Tl2Cu6SeS3 (Cm)
functional: r2SCAN
volumetric mass density: 7.229 g/cm^3
average nearest-neighbor distance ⟨d_NN⟩: 2.439 Å
lattice constant a: 14.43 Å
b-axis lattice constant: 3.840 Å
lattice constant c: 8.559 Å
angle between the a and c axes of the conventional cell: 110.8 deg